* Ba₂ZrS₄ (I4/mmm): r2SCAN+SOC (remark: The undoped crystal's own electrons and holes change the coefficient by 10 μV/K or more up to 10¹⁹ per cm³ at 900 K, and the second set's often at heavier doping and lower temperature too. Those values, of which some even have their sign reversed, hang on the gap, and on giving electrons and holes the same relaxation time. r2SCAN usually makes a gap too narrow. HSE06 gives these bands a gap of 1.35 eV) S (undoped, τ ∝ 1/DOS, 600 K) -785 μV K⁻¹, S (undoped, τ ∝ 1/DOS, 900 K) -542 μV K⁻¹
* BaAu₂GeSe₂S₂ (C2): HSE06+SOC S (undoped, τ ∝ 1/DOS, 900 K) 65 μV K⁻¹
* SrAg4Sb2 (R-3m): r2SCAN+SOC (remark: The undoped crystal's own electrons and holes change the coefficient by 10 μV/K or more up to 10²¹ per cm³ at 300 K, up to 10²¹ at 600 K and up to 10²¹ at 900 K, and the second set's often at heavier doping and lower temperature too. Those values, of which some even have their sign reversed, hang on the overlap, and on giving electrons and holes the same relaxation time. r2SCAN can close a real gap. HSE06 gives these bands no gap) S (undoped, τ ∝ 1/DOS, 600 K) 4 μV K⁻¹, S (undoped, τ ∝ 1/DOS, 900 K) 1 μV K⁻¹
* AgCuGa₂Te₂Se₂ (C2): r2SCAN+SOC (remark: The undoped crystal's own electrons and holes change the coefficient by 10 μV/K or more up to 10¹⁸ per cm³ at 600 K and up to 10¹⁹ at 900 K, and the second set's often at heavier doping and lower temperature too. Those values, of which some even have their sign reversed, hang on the gap, and on giving electrons and holes the same relaxation time. r2SCAN usually makes a gap too narrow. HSE06 gives these bands a gap of 1.07 eV) S (undoped, τ ∝ 1/DOS, 300 K) -851 μV K⁻¹, S (undoped, τ ∝ 1/DOS, 600 K) -420 μV K⁻¹, S (undoped, τ ∝ 1/DOS, 900 K) -270 μV K⁻¹
* SnS (stannous sulfide) (P1̄): r2SCAN+SOC (remark: The undoped crystal's own electrons and holes change the coefficient by 10 μV/K or more up to 10¹⁸ per cm³ at 900 K, and the second set's often at heavier doping and lower temperature too. Those values hang on the gap, and on giving electrons and holes the same relaxation time. r2SCAN usually makes a gap too narrow. HSE06 gives these bands a gap of 0.99 eV) S (undoped, τ ∝ 1/DOS, 600 K) -444 μV K⁻¹, S (undoped, τ ∝ 1/DOS, 900 K) -360 μV K⁻¹
* ZrTi₂Ni₂Pd₂As₄ (Pm): r2SCAN+SOC (remark: The undoped crystal's own electrons and holes change the coefficient by 10 μV/K or more up to 10²⁰ per cm³ at 300 K, up to 10²¹ at 600 K and up to 10²¹ at 900 K, and the second set's often at heavier doping and lower temperature too. Those values, of which some even have their sign reversed, hang on the overlap, and on giving electrons and holes the same relaxation time. r2SCAN can close a real gap. HSE06 gives these bands no gap) S (undoped, τ ∝ 1/DOS, 300 K) 13 μV K⁻¹, S (undoped, τ ∝ 1/DOS, 600 K) 36 μV K⁻¹, S (undoped, τ ∝ 1/DOS, 900 K) 46 μV K⁻¹
* L12 ZrPt₃: HSE06+SOC S (undoped, τ ∝ 1/DOS, 300 K) 21 μV K⁻¹, S (undoped, τ ∝ 1/DOS, 600 K) 45 μV K⁻¹, S (undoped, τ ∝ 1/DOS, 900 K) 56 μV K⁻¹
* CaMg₂Sb₂ (P3̄m1): HSE06+SOC S (undoped, τ ∝ 1/DOS, 600 K) 534 μV K⁻¹, S (undoped, τ ∝ 1/DOS, 900 K) 289 μV K⁻¹
* TaFeP (Pnma): HSE06+SOC S (undoped, τ ∝ 1/DOS, 300 K) -2 μV K⁻¹, S (undoped, τ ∝ 1/DOS, 600 K) -6 μV K⁻¹, S (undoped, τ ∝ 1/DOS, 900 K) -10 μV K⁻¹
* MoO3 (P4/nmm): r2SCAN+SOC (remark: The undoped crystal's own electrons and holes change the coefficient by 10 μV/K or more up to 10²⁰ per cm³ at 300 K, up to 10²⁰ at 600 K and up to 10²¹ at 900 K, and the second set's often at heavier doping and lower temperature too. Those values, of which some even have their sign reversed, hang on the gap, and on giving electrons and holes the same relaxation time. r2SCAN usually makes a gap too narrow. HSE06 gives these bands a gap of 0.82 eV) S (undoped, τ ∝ 1/DOS, 300 K) -267 μV K⁻¹, S (undoped, τ ∝ 1/DOS, 600 K) -180 μV K⁻¹, S (undoped, τ ∝ 1/DOS, 900 K) -150 μV K⁻¹
* PtAu2F6 (P21/c): r2SCAN+SOC (remark: The undoped crystal's own electrons and holes change the coefficient by 10 μV/K or more up to 10¹⁹ per cm³ at 600 K and up to 10²⁰ at 900 K, and the second set's often at heavier doping and lower temperature too. Those values hang on the gap, and on giving electrons and holes the same relaxation time. r2SCAN usually makes a gap too narrow. HSE06 gives these bands a gap of 1.52 eV) S (undoped, τ ∝ 1/DOS, 300 K) -22 μV K⁻¹, S (undoped, τ ∝ 1/DOS, 600 K) -36 μV K⁻¹, S (undoped, τ ∝ 1/DOS, 900 K) 54 μV K⁻¹
* MgPdPt₂O₆ (Cmmm): r2SCAN+SOC (remark: The undoped crystal's own electrons and holes change the coefficient by 10 μV/K or more up to 10¹⁹ per cm³ at 900 K, and the second set's often at heavier doping and lower temperature too. Those values hang on the gap, and on giving electrons and holes the same relaxation time. r2SCAN usually makes a gap too narrow. HSE06 gives these bands a gap of 2.18 eV) S (undoped, τ ∝ 1/DOS, 600 K) 486 μV K⁻¹, S (undoped, τ ∝ 1/DOS, 900 K) 420 μV K⁻¹